DFT results

Q: What does r2SCAN+rVV10 with HSE06 band edges give for interstitial O in β-TeO2 (space group Pbca) (in the growth that favours it most) (remark: further charges may be stable)?
A: The formation energy with Fermi level at valence band top (charge 0) is 1.62 eV and the formation energy with Fermi level at valence band top (charge -2) is 5.43 eV.